Simulation summary

HSE06 + spin-orbit coupling run on Ba3(AsO4)2 (tribarium diarsenate) (R-3m), hole carriers finished: S (600 K, doping 1e+18 cm⁻³) = 800 μV/K, S (600 K, doping 1e+19 cm⁻³) = 602 μV/K, S (600 K, doping 1e+20 cm⁻³) = 404 μV/K, S (600 K, doping 1e+21 cm⁻³) = 211 μV/K
HSE06 + spin-orbit coupling run on ordered CdTe0.8S0.2 (R3m), electrons in the conduction band finished: S (600 K, doping 1e+18 cm⁻³) = -327 μV/K, S (600 K, doping 1e+19 cm⁻³) = -151 μV/K, S (600 K, doping 1e+20 cm⁻³) = -45 μV/K
HSE06 + spin-orbit coupling run on Ag3Sc3ZrS8 (R-3m), hole carriers finished: S (600 K, doping 1e+18 cm⁻³) = 707 μV/K, S (600 K, doping 1e+19 cm⁻³) = 509 μV/K, S (600 K, doping 1e+20 cm⁻³) = 311 μV/K, S (600 K, doping 1e+21 cm⁻³) = 120 μV/K
HSE06 + spin-orbit coupling run on Li3B7O12 (P-1), electrons in the conduction band finished: S (600 K, doping 1e+18 cm⁻³) = -544 μV/K, S (600 K, doping 1e+19 cm⁻³) = -348 μV/K, S (600 K, doping 1e+20 cm⁻³) = -164 μV/K, S (600 K, doping 1e+21 cm⁻³) = -42 μV/K
r2SCAN + spin-orbit coupling run on Na2Ba2B10O17(OH)2 (C2), holes (remark: The holes are so heavy that they may hop rather than move in bands, which the calculation assumes) finished: S (600 K, doping 1e+18 cm⁻³) = 752 μV/K, S (600 K, doping 1e+19 cm⁻³) = 554 μV/K, S (600 K, doping 1e+20 cm⁻³) = 354 μV/K, S (600 K, doping 1e+21 cm⁻³) = 144 μV/K
r2SCAN + spin-orbit coupling run on Ba3SeS2 (Immm), electrons in the conduction band finished: S (600 K, doping 1e+18 cm⁻³) = -591 μV/K, S (600 K, doping 1e+19 cm⁻³) = -393 μV/K, S (600 K, doping 1e+20 cm⁻³) = -203 μV/K, S (600 K, doping 1e+21 cm⁻³) = -64 μV/K
r2SCAN + spin-orbit coupling run on ZnBe2Te3 (Cc), hole carriers finished: S (600 K, doping 1e+18 cm⁻³) = 545 μV/K, S (600 K, doping 1e+19 cm⁻³) = 348 μV/K, S (600 K, doping 1e+20 cm⁻³) = 168 μV/K, S (600 K, doping 1e+21 cm⁻³) = 57 μV/K
r2SCAN + spin-orbit coupling run on calcium ferrite-type strontium scandate, hole carriers finished: S (600 K, doping 1e+18 cm⁻³) = 761 μV/K, S (600 K, doping 1e+19 cm⁻³) = 562 μV/K, S (600 K, doping 1e+20 cm⁻³) = 365 μV/K, S (600 K, doping 1e+21 cm⁻³) = 176 μV/K
r2SCAN + spin-orbit coupling run on PrAuSn (P63mc), hole carriers (remark: The undoped crystal's own electrons and holes change the coefficient by 10 μV/K or more up to 10²⁰ per cm³ at 300 K, up to 10²⁰ at 600 K and up to 10²⁰ at 900 K, and the second set's often at heavier doping and lower temperature too. Those values, of which some even have their sign reversed, hang on the overlap, and on giving electrons and holes the same relaxation time. r2SCAN can close a real gap. In the DFT code and without spin-orbit coupling, HSE06 gives these bands no gap) finished: S (600 K, doping 1e+18 cm⁻³) = -19 μV/K, S (600 K, doping 1e+19 cm⁻³) = -19 μV/K, S (600 K, doping 1e+20 cm⁻³) = -10 μV/K, S (600 K, doping 1e+21 cm⁻³) = 27 μV/K
HSE06 + spin-orbit coupling run on ordered Sr0.75Ca0.25F2 (I4/mmm), hole carriers finished: S (600 K, doping 1e+18 cm⁻³) = 910 μV/K, S (600 K, doping 1e+19 cm⁻³) = 712 μV/K, S (600 K, doping 1e+20 cm⁻³) = 514 μV/K, S (600 K, doping 1e+21 cm⁻³) = 318 μV/K
HSE06 + spin-orbit coupling run on Bi2Ge3Te6 (R3m), electrons in the conduction band finished: S (600 K, doping 1e+18 cm⁻³) = -20 μV/K, S (600 K, doping 1e+19 cm⁻³) = -25 μV/K, S (600 K, doping 1e+20 cm⁻³) = -65 μV/K, S (600 K, doping 1e+21 cm⁻³) = -60 μV/K
HSE06 + spin-orbit coupling run on ordered RuSb0.5As1.5 (Pm), electrons in the conduction band finished: S (600 K, doping 1e+18 cm⁻³) = -561 μV/K, S (600 K, doping 1e+19 cm⁻³) = -403 μV/K, S (600 K, doping 1e+20 cm⁻³) = -216 μV/K, S (600 K, doping 1e+21 cm⁻³) = -84 μV/K
HSE06 + spin-orbit coupling run on Ca2(Se2O5)(SeO3) (P-1), hole carriers (remark: The holes are so heavy that they may hop rather than move in bands, which the calculation assumes) finished: S (600 K, doping 1e+18 cm⁻³) = 778 μV/K, S (600 K, doping 1e+19 cm⁻³) = 580 μV/K, S (600 K, doping 1e+20 cm⁻³) = 382 μV/K, S (600 K, doping 1e+21 cm⁻³) = 184 μV/K
r2SCAN + spin-orbit coupling run on ZrRu3C (Pm-3m), holes (remark: The undoped crystal's own electrons and holes change the coefficient by 10 μV/K or more up to 10²¹ per cm³ at 300 K, up to 10²¹ at 600 K and up to 10²¹ at 900 K, and the second set's often at heavier doping and lower temperature too. Those values hang on the overlap, and on giving electrons and holes the same relaxation time. r2SCAN can close a real gap. HSE06 gives these bands no gap) finished: S (600 K, doping 1e+18 cm⁻³) = 1 μV/K, S (600 K, doping 1e+19 cm⁻³) = 1 μV/K, S (600 K, doping 1e+20 cm⁻³) = 1 μV/K, S (600 K, doping 1e+21 cm⁻³) = 1 μV/K
r2SCAN + spin-orbit coupling run on HfTiO4 (P-1), electrons (remark: The electrons are so heavy that they may hop rather than move in bands, which the calculation assumes) finished: S (600 K, doping 1e+18 cm⁻³) = -846 μV/K, S (600 K, doping 1e+19 cm⁻³) = -647 μV/K, S (600 K, doping 1e+20 cm⁻³) = -449 μV/K, S (600 K, doping 1e+21 cm⁻³) = -252 μV/K
r2SCAN + spin-orbit coupling run on BaGe2As2 (P42mc), electrons in the conduction band (remark: The undoped crystal's own electrons and holes change the coefficient by 10 μV/K or more up to 10¹⁸ per cm³ at 600 K and up to 10¹⁹ at 900 K, and the second set's often at heavier doping and lower temperature too. Those values hang on the gap, and on giving electrons and holes the same relaxation time. r2SCAN usually makes a gap too narrow. HSE06 gives these bands a gap of 0.69 eV) finished: S (600 K, doping 1e+18 cm⁻³) = -387 μV/K, S (600 K, doping 1e+19 cm⁻³) = -374 μV/K, S (600 K, doping 1e+20 cm⁻³) = -194 μV/K, S (600 K, doping 1e+21 cm⁻³) = -57 μV/K